Simulation summary

r²SCAN+rVV10 predicts that monoclinic Ag2InSe3 (Cc) has a conventional cell volume (Z = 4) of 642.7 Å³.
DFT-r2SCAN predicts that TaFe2B4 (Immm) has a conventional cell volume (Z = 2) of 120.8 Å³ and a volume per atom of 8.630 Å³.